First-principles data

According to PBE, Ta₃Hf₂ZrSb₂ (tantalum hafnium zirconium antimonide) (space group Pm) has a unit cell volume (8 atoms) of 160.9 Å³.
At the r2SCAN level, GeSi₅ (space group P3m1) shows a volume of the conventional unit cell (6 atoms) of 123.0 Å³ and a volume per atom of 20.50 Å³.